Calculated properties

TbRh₃C (space group No. 221) by r2SCAN -> plasma frequency 2.20 eV, RMS Fermi velocity 5.11 ×10⁵ m/s, resistivity–mean free path product (ρλ) 61.8 ×10⁻¹⁶ Ω m²
EuRh₂P₂ (space group No. 139) by r2SCAN -> plasma frequency 2.79 eV, RMS Fermi velocity 2.38 ×10⁵ m/s, resistivity–mean free path product (ρλ) 17.2 ×10⁻¹⁶ Ω m², minimum plasma frequency 2.35 eV, ħω_p (max) 3.51 eV, resistivity–mean free path product along the best axis 12.2 ×10⁻¹⁶ Ω m²
LaZn₄Ga₂ (space group No. 65) by r2SCAN -> plasma frequency 5.57 eV, RMS Fermi velocity 8.43 ×10⁵ m/s, resistivity–mean free path product (ρλ) 14.3 ×10⁻¹⁶ Ω m², minimum plasma frequency 5.38 eV, ħω_p (max) 5.85 eV, resistivity–mean free path product along the best axis 12.9 ×10⁻¹⁶ Ω m²
La2Co7 (space group R-3m) by r2SCAN -> plasma frequency 2.30 eV, RMS Fermi velocity 1.87 ×10⁵ m/s, resistivity–mean free path product (ρλ) 22.0 ×10⁻¹⁶ Ω m², minimum plasma frequency 1.65 eV, ħω_p (max) 2.56 eV, resistivity–mean free path product along the best axis 17.7 ×10⁻¹⁶ Ω m²